Computed values

Compound & Symmetry & System & Theory & Remark & Result \\
\hline
cadmium(II) sulfide & P6₃mc & Co_Cd defect, Wyckoff site 2a, x = 0, y = 0, z = 0 & r²SCAN+rVV10 with HSE06 band edges & further charges may be stable & (+1/0) donor level above the valence band 0.20 eV; (+1/0) donor level below the conduction band 1.98 eV \\
AcSF & P4/nmm & S vacancy & DD-RSH-CAM & further charges may be stable & (+2/+1) double donor level above the valence band 2.96 eV; (+2/+1) double donor level below the conduction band 0.62 eV \\
CaCdSn2Se4 & P2/m & In on Cd's site & HSE06 & - & (+1/0) donor level above the valence band 0.27 eV; (+1/0) donor level below the conduction band 0.00 eV \\
As₄CdGa₄S & R3m & Mg_Ga defect, Wyckoff site 3a, x = 0, y = 0, z = 0.6 & HSE06 & - & (0/-1) acceptor level above the valence band 0.04 eV; (0/-1) acceptor level below the conduction band 1.20 eV \\